r2SCAN gives InGa₃As₄ (space group P-43m) a band edge's slope at 300 K (conduction edge at a fixed lattice) of -0.07 meV/K, a band edge's zero point shift (conduction edge at a fixed lattice) of -10 meV and a band edge's shift at 300 K (conduction edge at a fixed lattice) of -27 meV.